BVO (C2/m), cell parameters taken from InVO$_{4}$
functional: SevenNet-l3i5 (machine-learned potential)
lowest zone-center optical phonon frequency (negative if imaginary): -87.69 cm⁻¹

LaRu$_{2}$B$_{2}$ (Fddd)
functional: SevenNet-l3i5 (machine-learned potential)
lowest zone-center optical phonon frequency (negative if imaginary): 68.83 cm⁻¹